## NaSr$_{2}$LaSe$_{4}$ (P2/m), under biaxial strain of -1% in the (001) plane
MS1 results
strain energy: 1.697 meV atom⁻¹
average of the two in-plane principal stresses (tension taken as positive): -0.794 GPa

## HgB2GeO6 (R-3), -1.5% biaxial strain in the (11-20) plane
PET-OMAD-S (machine-learned potential) results
strain energy: 3.470 meV atom⁻¹
average of the two in-plane principal stresses (tension taken as positive): -3.831 GPa